formula; symmetry; method; energy above hull [meV/atom]; cohesive energy [eV/atom]; states at Fermi level [per eV per atom]; unenhanced Sommerfeld coefficient [mJ/(mol K²)]; density [g/cm³]
AgZn2Al6; C2/c; r²SCAN; 125; 2.93; 0.34; 7.20; 4.52